Calculated properties

* rutile RuO2: DFT (PBE) density of states within about 0.2 eV of the Fermi energy 0.596 states/eV per atom
* Ti2AlN (space group No. 194): BLYP density of states within about 0.2 eV of the Fermi energy 0.502 states/eV per atom